DFT results

compound	space group	case	functional	near-Fermi-level density of states (DOS, window half-width ≈ 0.2 eV) [states/eV per atom]
rhombohedral Al$_{2}$Hf$_{5}$N$_{3}$	R$\bar{3}$m	ε_[11$\bar{2}$0] = -0.5%, uniaxial	DFT-HSE06	0.265